Computed values

1. orthorhombic EuAg [Pnma]: r²SCAN (remark: metallic, and in good metals electrons carry most of the heat) bulk-to-shear modulus ratio 2.35, speed of sound (longitudinal) 2.75 km/s, S-wave velocity V_S 1.43 km/s, average sound speed v_avg 1.61 km/s, Θ_D 156 K, κ_L,min 0.33 W m-1 K-1
2. monoclinic Mn(H₂SO₄)₂(HSO₄)₂ [P2₁/c]: r2SCAN+U+rVV10 bulk-to-shear modulus ratio 1.50, speed of sound (longitudinal) 4.03 km/s, S-wave velocity V_S 2.40 km/s, average sound speed v_avg 2.65 km/s, Θ_D 357 K, κ_L,min 1.0 W m-1 K-1
3. monoclinic Ca₂LaTaO₆ [Pc]: r²SCAN bulk-to-shear modulus ratio 2.08, speed of sound (longitudinal) 6.17 km/s, S-wave velocity V_S 3.34 km/s, average sound speed v_avg 3.73 km/s, Θ_D 465 K, κ_L,min 1.3 W m-1 K-1
4. tetragonal MnRh₃Zn₄ [P4/mmm]: r²SCAN (remark: metallic, and in good metals electrons carry most of the heat) bulk-to-shear modulus ratio 2.24, speed of sound (longitudinal) 5.14 km/s, S-wave velocity V_S 2.72 km/s, average sound speed v_avg 3.04 km/s, Θ_D 380 K, κ_L,min 1.0 W m-1 K-1
5. tetragonal Sr₈Rh₃TaO₁₆ [I-4]: r²SCAN bulk-to-shear modulus ratio 2.22, speed of sound (longitudinal) 5.97 km/s, S-wave velocity V_S 3.17 km/s, average sound speed v_avg 3.54 km/s, Θ_D 439 K, κ_L,min 1.2 W m-1 K-1
6. monoclinic FeAsSe [P2₁]: r²SCAN bulk-to-shear modulus ratio 1.21, speed of sound (longitudinal) 6.18 km/s, S-wave velocity V_S 3.88 km/s, average sound speed v_avg 4.27 km/s, Θ_D 507 K, κ_L,min 1.2 W m-1 K-1
7. cubic BaSrAuBi [F-43m]: r2SCAN+rVV10 bulk-to-shear modulus ratio 2.05, speed of sound (longitudinal) 2.81 km/s, S-wave velocity V_S 1.53 km/s, average sound speed v_avg 1.70 km/s, Θ_D 158 K, κ_L,min 0.32 W m-1 K-1
8. rhombohedral Zr₂Rh₃Sn₂ [R3m]: r²SCAN (remark: metallic, and in good metals electrons carry most of the heat) bulk-to-shear modulus ratio 3.12, speed of sound (longitudinal) 5.01 km/s, S-wave velocity V_S 2.37 km/s, average sound speed v_avg 2.67 km/s, Θ_D 299 K, κ_L,min 0.77 W m-1 K-1